Calculated properties

formula	space group	functional	remark	result
MgScPtRh	F-43m	DFT (PBEsol)	-	mean Fermi velocity 4.101 10⁵ m/s; shear modulus (Hill average) 40.21 GPa; Young's modulus (Hill average) 110.5 GPa; elastic constant C11 165.5 GPa; elastic constant C12 135.7 GPa; elastic constant C44 76.00 GPa
Y2PdAg	P4/mmm	MS1	doubtful	mean Fermi velocity 5.262 10⁵ m/s
Zr2RuZn	P4/mmm	HSE06 hybrid DFT	doubtful	mean Fermi velocity 4.197 10⁵ m/s